[DFT (r2SCAN)] Na3AsS4 (space group P-42_1c): energy above the ground-state hull = 0.0 meV/atom, E_coh per atom = 3.17 eV per atom, ρ = 2.56 g cm⁻³
[r²SCAN+rVV10] C4H2N3O4Rb (space group P2_1/c): energy above the ground-state hull = 175 meV/atom, E_coh per atom = 5.18 eV per atom, ρ = 2.56 g cm⁻³